First-principles data

r2SCAN+rVV10 predicts that Ba2MnSe3 (space group Pnma) has a free path beyond which half of the heat is carried at 300 K by the Boltzmann equation in r2SCAN of 22.3 nm and a share of the heat-carrying phonons' scattering that is by four-phonon collisions at 300 K by the Boltzmann equation in r2SCAN of 7.0 %.

DFT (r2SCAN) gives ordered LiZnIn0.5Ga0.5P2 (space group No. 115) a free path beyond which half of the heat is carried at 300 K by the Boltzmann equation in r2SCAN of 177.9 nm and a share of the heat-carrying phonons' scattering that is by four-phonon collisions at 300 K by the Boltzmann equation in r2SCAN of 7.3 %.

DFT (r2SCAN) gives La6Ge3N2 (space group No. 139) a free path beyond which half of the heat is carried at 300 K by the Boltzmann equation in r2SCAN of 4.4 nm and a share of the heat-carrying phonons' scattering that is by four-phonon collisions at 300 K by the Boltzmann equation in r2SCAN of 15.4 %.

r2SCAN+rVV10 gives Pt2SiS6 (space group No. 148) a free path beyond which half of the heat is carried at 300 K by the Boltzmann equation in r2SCAN of 155.0 nm, a mean lattice thermal conductivity with one isotope of each element at 300 K by the Boltzmann equation in r2SCAN of 41.10 W/(m K) and a share of the heat-carrying phonons' scattering that is by four-phonon collisions at 300 K by the Boltzmann equation in r2SCAN of 2.7 %.

DFT (r2SCAN) gives wurtzstannite Cu2MnGeS4 a free path beyond which half of the heat is carried at 300 K by the Boltzmann equation in r2SCAN of 119.0 nm and a share of the heat-carrying phonons' scattering that is by four-phonon collisions at 300 K by the Boltzmann equation in r2SCAN of 14.2 %.